First-principles data

crystal, space group, case, method, result
B2 MgAu, "Pm-3m, No. 221", [001] axis strained uniaxially by -1.6%, EAM (force field), lowest zone-centre optic mode frequency (negative when imaginary) 249.3 cm-1
La2O2Se, P-3m1, +1.5% uniaxial strain along [0001], PBEsol, "lowest zone-centre optic mode frequency (negative when imaginary) 102.5 cm-1; κl,avg (300 K) 9.920 W/mK; κL perpendicular to c at 300 K 10.81 W/mK; lattice thermal conductivity parallel to c (300 K) 8.145 W/mK; average κL at 300 K (isotopically pure) 10.15 W/mK"
HfNb3C2N2, "P-6m2, No. 187", -, MACE-MPA-0 (machine-learned potential), lowest zone-centre optic mode frequency (negative when imaginary) 91.18 cm-1
AlBNP, "P3m1, No. 156", [1-100] axis strained uniaxially by -1%, PET-MAD-S 1.6+D3(BJ) (machine-learned potential), lowest zone-centre optic mode frequency (negative when imaginary) 196.5 cm-1
TaVN2, "Pmm2, No. 25", -, PET-OMat-S (machine-learned potential), lowest zone-centre optic mode frequency (negative when imaginary) 240.2 cm-1
LuF3, P-3m1, -1.2% uniaxial strain along [0001], SevenNet-0 (machine-learned potential), lowest zone-centre optic mode frequency (negative when imaginary) 123.8 cm-1
IrCu, "P4/mmm, No. 123", -, PBE, lowest zone-centre optic mode frequency (negative when imaginary) 158.9 cm-1
Ca3ZnO4, "P-6m2, No. 187", -, PBE, lowest zone-centre optic mode frequency (negative when imaginary) 102.3 cm-1
H2CdO2, "P-3m1, No. 164", [0001] axis strained uniaxially by -0.5%, MACE-MPA-0+D3(BJ) (machine-learned potential), lowest zone-centre optic mode frequency (negative when imaginary) 227.1 cm-1
HfGe5N8, "R-3m, No. 166", -, PET-OMat-S+D3(BJ) (machine-learned potential), lowest zone-centre optic mode frequency (negative when imaginary) 86.20 cm-1
MoSiC2, "P6_3mc, No. 186", -, PBEsol, lowest zone-centre optic mode frequency (negative when imaginary) 75.89 cm-1
ordered In0.5Al0.5P, "P3m1, No. 156", -, r²SCAN+D4, lowest zone-centre optic mode frequency (negative when imaginary) 79.81 cm-1
CsCl (cesium chloride), "P6_3/mmc, No. 194", -, PBEsol, lowest zone-centre optic mode frequency (negative when imaginary) 27.79 cm-1
AgCuSn2, P-3m1, -, MACE-MPA-0 (machine-learned potential), lowest zone-centre optic mode frequency (negative when imaginary) 77.69 cm-1
V3Co, Pm-3n, on the lattice of V3Ir, PBEsol, lowest zone-centre optic mode frequency (negative when imaginary) 149.8 cm-1
GeBi2Te4, "R-3m, No. 166", -, optB88-vdW, lowest zone-centre optic mode frequency (negative when imaginary) 31.90 cm-1